First-principles data

monoclinic CuBrCl [Cm]; r2SCAN+rVV10; net magnetization 0.00 Bohr magnetons per atom
cubic SrAu$_3$Sc$_4$O$_{12}$ [Im$\bar{3}$]; DFT (r2SCAN); net magnetization 0.05 Bohr magnetons per atom
tetragonal Co$_2$NiPd [P4/nmm], using the Co$_2$PtPd cell parameters; DFT (r2SCAN); net magnetization 1.25 Bohr magnetons per atom
tetragonal Ca$_2$C [P4/mmm]; DFT (r2SCAN); net magnetization 0.00 Bohr magnetons per atom